Computed values

compound & symmetry & method & result \\
\hline
HfMo$_3$Zr$_2$C$_2$N$_4$ & Amm2 & r2SCAN meta-GGA & volume of the unit cell 270.3 Å³; number of atoms in the cell 24 \\
Hf$_4$VSn & C2/c & r2SCAN meta-GGA & volume of the unit cell 511.2 Å³; number of formula units Z 4 \\
AcPtSb & F-43m & r2SCAN meta-GGA & unit-cell volume (12 atoms) 348.0 Å³ \\
hexagonal diamond Sn & - & PET-OMAD-S (machine-learned potential) & cell volume (4 atoms) 139.1 Å³ \\
TaPt$_5$Cu$_2$ & I4/mmm & r2SCAN meta-GGA & unit-cell volume 232.5 Å³; number of formula units Z 2 \\
K$_3$Au$_3$Sb$_2$ & R$\bar{3}$m & r2SCAN+rVV10 & unit cell volume (hexagonal axes) 707.8 Å³; number of atoms in the cell 24 \\
Pb$_2$Hg$_2$S$_3$Se & R3m & MACE-MPA-0 (machine-learned potential) & unit cell volume (hexagonal axes) 592.9 Å³; number of atoms in the cell 24 \\
NbN & Fm-3m & DFT (PBEsol) & unit cell volume 83.58 Å³; number of atoms in the cell 8; volume per atom 10.45 Å³ \\
Cs6Ag3AuI2 & I4mm & DFT (PBEsol) & unit cell volume 999.3 Å³; number of formula units Z 2; volume per atom 41.64 Å³ \\
GaAlAsSb & P3m1 & DFT (PBE) & unit-cell volume (4 atoms) 108.3 Å³ \\
Fe$_2$NiO$_3$ & C2/m & PBE+U & cell volume V (Z = 2) 122.5 Å³; volume per atom 10.21 Å³ \\
Rb$_2$AgLuF$_6$ & I4/m & r2SCAN meta-GGA & volume of the unit cell (20 atoms) 361.6 Å³; volume per atom 18.08 Å³ \\
LiBGeO$_4$ & I$\bar{4}$ & r2SCAN meta-GGA & conventional cell volume (Z = 2) 139.7 Å³ \\
In$_3$GaSe$_4$ & I$\bar{4}$2m & MACE-MPA-0 (machine-learned potential) & volume of the unit cell 452.7 Å³; number of atoms in the cell 16 \\
LaB$_2$C$_6$ & P6/mmm & r2SCAN meta-GGA & conventional cell volume 108.9 Å³; number of atoms in the cell 9 \\
MgCo$_2$Mn$_2$O$_8$ & Imm2 & r2SCAN+U & unit cell volume 264.7 Å³; number of atoms in the cell 26 \\
NaCa$_4$Ti$_4$TaSi$_5$O$_{25}$ & P1 & r2SCAN+U & unit cell volume 932.0 Å³; number of formula units Z 2 \\
Y$_4$IrTe$_3$ & Cmmm & SevenNet-l3i5 (machine-learned potential) & unit cell volume (16 atoms) 467.2 Å³; volume per atom 29.20 Å³ \\
Mg$_2$BeCd$_3$Se$_6$ & P3m1 & HSE06 hybrid DFT & cell volume 313.3 Å³; number of formula units Z 1 \\
Cd$_2$SeTe & Pmmn & r2SCAN meta-GGA & unit cell volume 206.8 Å³; number of atoms in the cell 8 \\
InAlO$_3$ & P6$_3$/mmc & r2SCAN meta-GGA & unit-cell volume (Z = 2) 108.6 Å³ \\
TaW2 & I4/mmm & r2SCAN meta-GGA & unit-cell volume (6 atoms) 99.29 Å³ \\
Co$_3$NiFe$_4$ & Im$\bar{3}$m & HSE06 hybrid DFT & unit-cell volume (16 atoms) 191.6 Å³; volume per atom 11.98 Å³ \\
Sn$_2$TiS$_3$Se$_3$ & P3m1 & DFT-LDA & unit cell volume (Z = 1) 197.1 Å³ \\